## CuAlAt4 (space group I-4)
r2SCAN+rVV10 results
absolute value of the nuclear quadrupole coupling constant of aluminum: 0.728 MHz
highest pure quadrupole resonance frequency of aluminum: 0.218 MHz
principal EFG component Vzz at the At site: 92.9 ×10²¹ V/m²
asymmetry parameter of the electric field gradient at At: 0.75

## CoGa2TiO6 (space group R3)
r2SCAN+U results
absolute value of the nuclear quadrupole coupling constant of titanium: 16.5 MHz
highest pure quadrupole resonance frequency of titanium: 3.54 MHz

## Hf4Bi2AsP (space group P-3m1)
DFT (r2SCAN) results
absolute value of the nuclear quadrupole coupling constant of arsenic: 4.90 MHz
highest pure quadrupole resonance frequency of arsenic: 2.45 MHz
principal EFG component Vzz at the P site: -0.10 ×10²¹ V/m²
asymmetry parameter of the electric field gradient at P: 0.00

## CaLaCo2 (space group Amm2)
DFT (r2SCAN) results
absolute value of the nuclear quadrupole coupling constant of lanthanum: 39.3 MHz
highest pure quadrupole resonance frequency of lanthanum: 8.00 MHz

## STi2Zr (space group Pnma, orthorhombic)
DFT (r2SCAN) results
absolute value of the nuclear quadrupole coupling constant of titanium: 19.1 MHz
highest pure quadrupole resonance frequency of titanium: 4.04 MHz
principal EFG component Vzz at the S site: -0.95 ×10²¹ V/m²
asymmetry parameter of the electric field gradient at S: 0.60
absolute value of the nuclear quadrupole coupling constant of sulfur: 1.60 MHz
highest pure quadrupole resonance frequency of sulfur: 0.846 MHz

## Bi2HfMgNi2 (space group I-42d, tetragonal)
DFT (r2SCAN) results
absolute value of the nuclear quadrupole coupling constant of hafnium: 88.6 MHz
highest pure quadrupole resonance frequency of hafnium: 19.0 MHz
principal EFG component Vzz at the Ni site: 2.77 ×10²¹ V/m²
asymmetry parameter of the electric field gradient at Ni: 0.52
absolute value of the nuclear quadrupole coupling constant of nickel: 10.8 MHz
highest pure quadrupole resonance frequency of nickel: 5.66 MHz

## C12H8MoN2O4Zn (space group P2_1/m, monoclinic)
r2SCAN+rVV10 results
absolute value of the nuclear quadrupole coupling constant of molybdenum: 0.445 MHz
highest pure quadrupole resonance frequency of molybdenum: 0.122 MHz

## Al2Zn (space group I4/mmm, tetragonal)
DFT (r2SCAN) results
absolute value of the nuclear quadrupole coupling constant of aluminum: 0.639 MHz
highest pure quadrupole resonance frequency of aluminum: 0.192 MHz

## BCoSc (space group Pnma, orthorhombic)
DFT (r2SCAN) results
absolute value of the nuclear quadrupole coupling constant of cobalt: 26.8 MHz
highest pure quadrupole resonance frequency of cobalt: 5.73 MHz
principal EFG component Vzz at the B site: -0.57 ×10²¹ V/m²
asymmetry parameter of the electric field gradient at B: 0.63
absolute value of the nuclear quadrupole coupling constant of boron: 0.563 MHz
highest pure quadrupole resonance frequency of boron: 0.299 MHz

## GePt2Sr (space group Pnma, orthorhombic)
DFT (r2SCAN) results
absolute value of the nuclear quadrupole coupling constant of germanium: 31.0 MHz
highest pure quadrupole resonance frequency of germanium: 5.17 MHz

## ScHfFeCu (space group P4mm)
DFT (r2SCAN) results
absolute value of the nuclear quadrupole coupling constant of hafnium: 730 MHz
highest pure quadrupole resonance frequency of hafnium: 156 MHz
principal EFG component Vzz at the Fe site: 1.85 ×10²¹ V/m²
asymmetry parameter of the electric field gradient at Fe: 0.00
principal EFG component Vzz at the Cu site: -2.10 ×10²¹ V/m²
asymmetry parameter of the electric field gradient at Cu: 0.00

## CaNaPaS4 (space group Imma, orthorhombic)
r2SCAN+rVV10 results
absolute value of the nuclear quadrupole coupling constant of calcium: 1.47 MHz
highest pure quadrupole resonance frequency of calcium: 0.294 MHz
principal EFG component Vzz at the Pa site: 26.7 ×10²¹ V/m²
asymmetry parameter of the electric field gradient at Pa: 0.72

## BaNpO6Tc (space group P312, trigonal)
r2SCAN+U results
absolute value of the nuclear quadrupole coupling constant of technetium: 1.26 MHz
highest pure quadrupole resonance frequency of technetium: 0.210 MHz
principal EFG component Vzz at the O site: 3.90 ×10²¹ V/m²
asymmetry parameter of the electric field gradient at O: 0.94
absolute value of the nuclear quadrupole coupling constant of oxygen: 2.41 MHz
highest pure quadrupole resonance frequency of oxygen: 0.644 MHz

## GdRbSTe (space group R3m, rhombohedral)
r2SCAN+rVV10 results
absolute value of the nuclear quadrupole coupling constant of gadolinium: 128 MHz
highest pure quadrupole resonance frequency of gadolinium: 63.8 MHz
principal EFG component Vzz at the Te site: 2.98 ×10²¹ V/m²
asymmetry parameter of the electric field gradient at Te: 0.01
principal EFG component Vzz at the S site: -0.69 ×10²¹ V/m²
asymmetry parameter of the electric field gradient at S: 0.02

## SrMg3GeN4 (space group I41/a)
DFT (r2SCAN) results
absolute value of the nuclear quadrupole coupling constant of germanium: 20.6 MHz
highest pure quadrupole resonance frequency of germanium: 3.40 MHz

## As4GeNi (space group P2_1/c, monoclinic)
DFT (r2SCAN) results
absolute value of the nuclear quadrupole coupling constant of germanium: 5.83 MHz
highest pure quadrupole resonance frequency of germanium: 0.932 MHz

## BaSn2Zn (space group Cmcm, orthorhombic)
DFT (r2SCAN) results
absolute value of the nuclear quadrupole coupling constant of zinc: 3.68 MHz
highest pure quadrupole resonance frequency of zinc: 1.10 MHz

## AgCl3CsLi (space group Cmcm, orthorhombic)
r2SCAN+rVV10 results
absolute value of the nuclear quadrupole coupling constant of lithium: 0.043 MHz
highest pure quadrupole resonance frequency of lithium: 0.022 MHz
principal EFG component Vzz at the Ag site: 2.05 ×10²¹ V/m²
asymmetry parameter of the electric field gradient at Ag: 0.61

## Co2MgTa (space group P4/mmm, tetragonal)
DFT (r2SCAN) results
absolute value of the nuclear quadrupole coupling constant of tantalum: 803 MHz
highest pure quadrupole resonance frequency of tantalum: 172 MHz
principal EFG component Vzz at the Co site: -3.05 ×10²¹ V/m²
asymmetry parameter of the electric field gradient at Co: 0.00
absolute value of the nuclear quadrupole coupling constant of cobalt: 30.9 MHz
highest pure quadrupole resonance frequency of cobalt: 6.63 MHz

## MoZnSn4 (space group I4/mcm)
DFT (r2SCAN) results
absolute value of the nuclear quadrupole coupling constant of zinc: 27.3 MHz
highest pure quadrupole resonance frequency of zinc: 8.18 MHz
principal EFG component Vzz at the Sn site: -18.1 ×10²¹ V/m²
asymmetry parameter of the electric field gradient at Sn: 0.80

## BaBr6HgU (space group P-31c, trigonal)
r2SCAN+rVV10 results
absolute value of the nuclear quadrupole coupling constant of bromine: 55.4 MHz
highest pure quadrupole resonance frequency of bromine: 29.3 MHz

## AsBrHg3Se4 (space group P6_3mc, hexagonal)
r2SCAN+rVV10 results
absolute value of the nuclear quadrupole coupling constant of bromine: 4.42 MHz
highest pure quadrupole resonance frequency of bromine: 2.21 MHz

## Ge2Rh3Sr (space group Imma, orthorhombic)
DFT (r2SCAN) results
absolute value of the nuclear quadrupole coupling constant of germanium: 40.2 MHz
highest pure quadrupole resonance frequency of germanium: 6.48 MHz

## GeHf2Sb3 (space group P-4m2, tetragonal)
DFT (r2SCAN) results
absolute value of the nuclear quadrupole coupling constant of germanium: 79.3 MHz
highest pure quadrupole resonance frequency of germanium: 13.2 MHz